According to r2SCAN, Ti<sub>4</sub>Mn<sub>3</sub>Rh (Pmmm, #47) has a R at λ = 450 nm of 51 %, a R at λ = 550 nm of 51 %, a R at λ = 633 nm of 53 % and a R at λ = 650 nm of 54 %.

At the r2SCAN level, SrCoRuP<sub>2</sub> (I-4m2, #119) shows a R at λ = 450 nm of 42 %, a R at λ = 550 nm of 42 %, a R at λ = 633 nm of 44 % and a R at λ = 650 nm of 46 %.

According to r2SCAN, Mg<sub>14</sub>NiGa (Amm2, #38) has a R at λ = 450 nm of 86 %, a R at λ = 550 nm of 85 %, a R at λ = 633 nm of 84 % and a R at λ = 650 nm of 84 %.

According to r2SCAN, MgVFe<sub>4</sub> (F-43m, #216) has a R at λ = 450 nm of 60 %, a R at λ = 550 nm of 56 %, a R at λ = 633 nm of 60 % and a R at λ = 650 nm of 59 %.

At the r2SCAN level, Y<sub>2</sub>Ni<sub>3</sub>Cu (P6<sub>3</sub>/mmc, #194) shows a R at λ = 450 nm of 58 %, a R at λ = 550 nm of 61 %, a R at λ = 633 nm of 65 % and a R at λ = 650 nm of 65 %.

According to r²SCAN+rVV10, Y<sub>4</sub>GeTe<sub>3</sub> (Cmmm, #65) has a R at λ = 450 nm of 27 %, a R at λ = 550 nm of 31 %, a R at λ = 633 nm of 30 % and a R at λ = 650 nm of 30 %.

According to r2SCAN, Au<sub>5</sub>As (Amm2, #38) has a R at λ = 450 nm of 57 %, a R at λ = 550 nm of 68 %, a R at λ = 633 nm of 73 % and a R at λ = 650 nm of 73 %.

At the r2SCAN level, AgNiTe (F-43m, #216) shows a R at λ = 450 nm of 53 %, a R at λ = 550 nm of 36 %, a R at λ = 633 nm of 26 % and a R at λ = 650 nm of 25 %.